| Formula | Space group | Functional | Result |
|---|---|---|---|
| Cu1 Mg1 Ru1 Sn1 | #216 | BEEF-vdW | volume of the conventional unit cell 260.8 Å³; number of formula units Z 4; volume per atom 16.30 Å³ |
| Th3Si2 | P4/mbm | r2SCAN | unit cell volume 257.2 Å³; number of formula units Z 2 |
| Cs1 I1 O6 Sr2 | #146 | r2SCAN | unit cell volume (hexagonal axes) 541.5 Å³; number of formula units Z 3 |
| β-quartz GeO2 | #180 | MACE-MPA-0+D3(BJ) (machine-learned potential) | unit cell volume 148.7 Å³; number of formula units Z 3 |